Simulation summary

r2SCAN+rVV10 gives Mg2CdO3 (No. 71) a bulk modulus of 160 GPa. vdW-DF2 predicts that chalcopyrite CdSnAs2 (I-42d) has a bulk modulus of 37 GPa. DFT-r2SCAN predicts that CaPdSn (No. 189) has a bulk modulus of 75 GPa. r2SCAN+rVV10 gives MgMnTe4 (No. 14) a bulk modulus of 45 GPa. r2SCAN+rVV10 predicts that Zn2InBi2 (No. 139) has a bulk modulus of 37 GPa. DFT-r2SCAN predicts that Zr6C2NS3 (No. 12) has a bulk modulus of 165 GPa. DFT-r2SCAN predicts that IrPS (No. 198) has a bulk modulus of 204 GPa. DFT-PBEsol gives Sr2PdAgP2 (No. 187) a bulk modulus of 73 GPa. DFT-r2SCAN predicts that ScMoB3 (No. 63) has a bulk modulus of 250 GPa. DFT-PBEsol gives RuAl6Si2 (No. 189) a bulk modulus of 107 GPa. DFT-r2SCAN predicts that CaYPdAg (No. 216) has a bulk modulus of 68 GPa. PET-MAD-S 1.6 (machine-learned potential) predicts that CuGa2Te4 (P-42m) has a bulk modulus of 37 GPa.